First-principles data

Within r2SCAN, SrCoGe$_{2}$ (space group Cmcm, no. 63) is found to have a states at the Fermi level per eV per atom of its element (Sr 4d) of 0.27, a states at the Fermi level per eV per atom of its element (Co 3d) of 0.96, a states at the Fermi level per eV per atom of its element (Ge 4s) of 0.034 and a states at the Fermi level per eV per atom of its element (Ge 4p) of 0.27.
Within r2SCAN, VFeB$_{4}$ (space group P6/mmm, no. 191) is found to have a volume of 7.7 Å³ per atom.
SrSn$_{2}$O$_{3}$ (space group Pcca, no. 54) was studied in r2SCAN+rVV10, where its electron mass (along a) equals 0.69 m_e, its electron mass (along c) equals 0.80 m_e and its electron mass (along b) equals 2.8 m_e.
Within r2SCAN+rVV10, ordered CaBr$_{1.5}$Cl$_{0.5}$ (space group P-3m1, no. 164) is found to have an energy of formation of -2.41 eV per atom.
Within r2SCAN, Pt$_{2}$AuIn$_{2}$ (space group Immm, no. 71) is found to have a permittivity at 633 nm (ε1) of -1.4 and a permittivity at 633 nm (ε2) of 10.
Within r2SCAN with the coupling to phonons, La2PdCu3 (space group Imm2) (spin-orbit: if heavy) is found to have a Sommerfeld coefficient γ in r2SCAN, with any correction for spin-orbit coupling of 17.89 mJ/(mol K²).
Within r2SCAN+rVV10, K$_{2}$CeYTe$_{4}$ (space group P2/m, no. 10) is found to have an electrons per atom (filled shells, Te 5s) of 1.7, a band centre from the valence band top (filled shells, Te 5s) of -10.60 eV, an electrons per atom (filled shells, Te 5p) of 4.8 and a band centre from the valence band top (filled shells, Te 5p) of -2.19 eV.
Within r2SCAN, Li$_{3}$La$_{2}$(BO$_{3}$)$_{3}$ (space group P2$_{1}$/c, no. 14) is found to have a bulk modulus of 102 GPa.